First-principles data

Ta2Mo2Se7Te (Pm); PBE+D3(BJ); cell volume: 253.1 Å³; number of formula units Z: 1
GaAl3N4 (P-43m); SCAN; volume of the unit cell: 85.88 Å³; number of atoms in the cell: 8
Ta3In (P4/mmm); DFT (LDA); cell volume: 71.73 Å³; number of formula units Z: 1
BiTeCl (P63mc); revPBE (remark: it relaxed far from the starting structure); unit cell volume (Z = 2): 273.7 Å³
Sr2TiSnO6 (P4/mcc); MACE-MPA-0 (machine-learned potential); unit cell volume (Z = 2): 258.7 Å³
potassium tetrabromoaluminate (Pnna); r²SCAN+rVV10; volume of the conventional unit cell: 779.5 Å³; number of formula units Z: 4; volume per atom: 32.48 Å³
β-BiFeO3 (Pnma); MACE-MPA-0 (machine-learned potential) (remark: not the ground state); unit cell volume: 250.5 Å³; number of atoms in the cell: 20
SrMg2As2 (I4/mmm); DFT-r2SCAN; unit cell volume: 244.0 Å³; number of formula units Z: 2